Q: What does r²SCAN+rVV10 with HSE06 band edges give for the C2/c ZrMo2O8(20-1)/P6_3mc PbI2(0001) heterointerface?
A: The valence band offset (ZrMo2O8 relative to PbI2) is -2.48 eV and the conduction band offset (ZrMo2O8 relative to PbI2) is -0.352 eV.